PBEsol predicts that B3 AlP has a conventional cell volume (8 atoms) of 163.6 Å³.
r²SCAN predicts that Sr2CeO4 (Pbam) has a conventional cell volume of 228.7 Å³ and a number of formula units Z of 2.
r²SCAN gives BaAgSb (P6_3/mmc) a conventional cell volume (Z = 2) of 190.8 Å³.
r²SCAN predicts that MnRh (Cmmm) has a conventional cell volume of 165.4 Å³ and a number of formula units Z of 6.